| formula | space group | system | functional | remark | result |
|---|---|---|---|---|---|
| Hf3C2(001) surface | Fddd | - | r2SCAN | - | work function 3.3 eV |
| Ba3RhBi | Pm-3m | - | r2SCAN+rVV10 | - | interband ε2 (3 eV) 10; interband ε2 (5 eV) 6.1 |
| SrGa2As2 | P2/m | - | r2SCAN + spin-orbit coupling | - | valence spin splitting 0.00 meV; valence spin splitting coefficient α 0.00 eV Å; conduction spin splitting 0.00 meV; conduction spin splitting coefficient α 0.00 eV Å |
| CeB2O4Cl(001) surface | P-1 | Cl-terminated, with Ce beneath | r2SCAN+U | - | outer atoms move out from slab middle (Cl) -0.03 Å |
| amorphous Ge16Te42Se29S13 | - | - | r2SCAN+rVV10 | a learned potential made the glass; this method failed its lab check; its conductivities tend to be low | Allen-Feldman thermal conductivity at 300 K 0.124 W/(m K); thermal diffusivity at 300 K 0.103 mm²/s |
| Sn3Si7 | I-4m2 | in the unit cell of Ge3Si7 | GFN1-xTB (tight binding) | without LO-TO splitting | top optical phonon 541 cm⁻¹ |
| SrCo2O4 | Pmmn | - | HSE06 | - | theoretical band gap 4.0 eV |
| amorphous Al3O3N | - | interstitial Na, mean over sites, Fermi level at the valence band's top, against bcc Na | r2SCAN | the same calculation in HSE06 failed its lab check in oxides; a learned potential made the glass | formation energy (charge +1) -2.13 eV; formation energy (charge 0) 1.53 eV |
| Sc2Au3Ag | P4mm | - | r2SCAN | without LO-TO splitting | top optical phonon 231 cm⁻¹ |
| TlSrO2Cl | P21/m | - | r2SCAN shifted to the HSE06 gap | - | refractive index at 589 nm (nearly perpendicular to the bc plane) 1.77; refractive index at 589 nm (along b) 1.79; refractive index at 589 nm (at 6° from c) 1.98 |
| BaPtNiAl5 | Imm2 | (010) surface, 14.4 Å film | r2SCAN+rVV10 | doubtful: it includes the strain energy of another functional's geometry | surface energy 1.4 J/m² |
| Sr2InTiS5 | Cmc21 | - | r2SCAN | - | bulk modulus 49 GPa |
| chalcopyrite MgSnAs2 | I-42d | - | r2SCAN | - | Frohlich mass (hole) 0.35 m_e; Frohlich mass (electron) 0.094 m_e |
| CuAu2GeSe4 | I-4 | - | r2SCAN | - | field gradient Vzz (Cu) -0.94 ×10²¹ V/m²; field gradient's asymmetry (Cu) 0.00; quadrupole coupling size (Cu) 4.98 MHz; highest NQR line (Cu) 2.49 MHz; field gradient Vzz (Ge) -0.27 ×10²¹ V/m²; field gradient's asymmetry (Ge) 0.00 |
| AgSc(SeO4)2 | C2/m | - | r2SCAN | - | highest polar longitudinal frequency 964 cm-1 |
| Sc5Hf6N12 | Cmcm | - | r2SCAN | - | energy of formation -2.1 eV per atom |
| orthorhombic TmGaO3 | - | - | r2SCAN | - | bulk modulus 209 GPa |
| Zr3GeO8 | Pmmm | - | r2SCAN | - | lowest optical phonon at the zone centre (negative if imaginary) 67.70 cm⁻¹; mean electronic relative permittivity 4.694; long-wavelength refractive index (mean over directions) 2.167 |
| pyrite-type SiN2 | - | +2.4% uniaxial strain parallel to [001] | HSE06 | - | theoretical smallest direct gap 7.231 eV; energy relative to the unstrained cell 8.953 meV/atom; uniaxial stress, positive in tension 16.44 GPa |
| Ca2GaTcO6 | P21/c | - | HSE06 | - | theoretical band gap 1.1 eV |
| GaIn4As3P2 | R3m | external pressure of 3 GPa | SG4 | - | volume 25 Å³ per atom |
| TiVAl2 | I4/mmm | - | r2SCAN | - | net moment 0.1 μB per atom |
| argutite (germanium(IV) oxide) | - | N–As defect pair (N_O–As_Ge) | HSE06 | As_Ge–N_O(+6) may not be converged; the host may rearrange around As_Ge–N_O(+6) | net spin moment (charge +6) 0 μB |
| Sn5Ge4Si | Imm2 | external pressure of 2 GPa | PBEsol | - | lowest optical phonon at the zone centre (negative if imaginary) 29.65 cm⁻¹ |